[r²SCAN+rVV10] monoclinic C16H13BBrNO2 [P2_1, no. 4]: C 2p orbital occupancy per atom = 2.8, band center ε_2p − E_VBM of occupied C states = -4.61 eV, H 1s orbital occupancy per atom = 0.7, band center ε_1s − E_VBM of occupied H states = -5.32 eV, B 2p orbital occupancy per atom = 1.3, band center ε_2p − E_VBM of occupied B states = -4.75 eV
[DFT (r2SCAN)] monoclinic BeGeO4Pb [Cm, no. 8]: Ge 4p orbital occupancy per atom = 1.0, band center ε_4p − E_VBM of occupied Ge states = -4.23 eV, O 2p orbital occupancy per atom = 5.0, band center ε_2p − E_VBM of occupied O states = -2.52 eV
[DFT (r2SCAN)] tetragonal MnPt15Cu4 intermetallic [P4/mmm, no. 123]: Mn 3d orbital occupancy per atom = 5.5, occupied Mn 3d band centre relative to EF = -2.98 eV, Pt 5d orbital occupancy per atom = 9.0, occupied Pt 5d band centre relative to EF = -3.46 eV, Cu 3d orbital occupancy per atom = 9.7, occupied Cu 3d band centre relative to EF = -2.34 eV
[r²SCAN+U] triclinic Fe3NiO24P6V2 [P1, no. 1]: Ni 3d orbital occupancy per atom = 8.2, band center ε_3d − E_VBM of occupied Ni states = -2.27 eV, Fe 3d orbital occupancy per atom = 5.6, band center ε_3d − E_VBM of occupied Fe states = -6.01 eV, V 3d orbital occupancy per atom = 3.0, band center ε_3d − E_VBM of occupied V states = -2.67 eV
[r²SCAN+rVV10] cubic silver titanium sulfide (Ag3TiS4) [P-43m, no. 215]: Ag 4d orbital occupancy per atom = 9.7, occupied Ag 4d band centre relative to EF = -3.65 eV, Ti 3d orbital occupancy per atom = 2.8, occupied Ti 3d band centre relative to EF = -2.37 eV, S 3p orbital occupancy per atom = 4.7, occupied S 3p band centre relative to EF = -2.69 eV
[r²SCAN+rVV10] monoclinic C14H19N3O3 [P2_1, no. 4]: C 2p orbital occupancy per atom = 2.7, band center ε_2p − E_VBM of occupied C states = -4.77 eV, H 1s orbital occupancy per atom = 0.7, band center ε_1s − E_VBM of occupied H states = -5.62 eV, O 2p orbital occupancy per atom = 4.7, band center ε_2p − E_VBM of occupied O states = -2.93 eV
[DFT (r2SCAN)] orthorhombic calcium rhodium iridium boride (Ca2RhIr4B4) [Fmmm, no. 69]: Rh 4d orbital occupancy per atom = 8.3, occupied Rh 4d band centre relative to EF = -2.82 eV, Ir 5d orbital occupancy per atom = 8.0, occupied Ir 5d band centre relative to EF = -3.48 eV, B 2p orbital occupancy per atom = 2.6, occupied B 2p band centre relative to EF = -4.28 eV
[DFT (r2SCAN)] monoclinic barium lanthanum gallium oxide (Ba6La2Ga4O15) [Cc, no. 9]: Ba 5p orbital occupancy per atom = 5.9, band center ε_5p − E_VBM of occupied Ba states = -10.78 eV, La 5d orbital occupancy per atom = 1.2, band center ε_5d − E_VBM of occupied La states = -2.22 eV, La 4f orbital occupancy per atom = 0.2, band center ε_4f − E_VBM of occupied La states = -1.35 eV
[DFT (r2SCAN)] orthorhombic barium zinc silicide (Ba2ZnSi3) [Fmmm, no. 69]: Ba 5p orbital occupancy per atom = 6.0, occupied Ba 5p band centre relative to EF = -13.82 eV, Zn 3d orbital occupancy per atom = 10, occupied Zn 3d band centre relative to EF = -7.84 eV, Si 3p orbital occupancy per atom = 3.6, occupied Si 3p band centre relative to EF = -3.03 eV
[DFT (r2SCAN)] orthorhombic La3Ni4Zn4 intermetallic [Immm, no. 71]: La 5d orbital occupancy per atom = 2.7, occupied La 5d band centre relative to EF = -2.39 eV, La 4f orbital occupancy per atom = 0.2, occupied La 4f band centre relative to EF = -1.46 eV, Ni 3d orbital occupancy per atom = 9.0, occupied Ni 3d band centre relative to EF = -1.68 eV
[DFT (r2SCAN)] La2BiO2 [I4/mmm]: Bi 6p orbital occupancy per atom = 3.7, occupied Bi 6p band centre relative to EF = -1.55 eV, O 2p orbital occupancy per atom = 4.7, occupied O 2p band centre relative to EF = -4.24 eV
[r²SCAN+U] CoSn(PO4)2 [P21/m]: Co 3d orbital occupancy per atom = 7.2, band center ε_3d − E_VBM of occupied Co states = -2.49 eV, Sn 5s orbital occupancy per atom = 0.6, band center ε_5s − E_VBM of occupied Sn states = -8.86 eV, Sn 5p orbital occupancy per atom = 0.9, band center ε_5p − E_VBM of occupied Sn states = -6.31 eV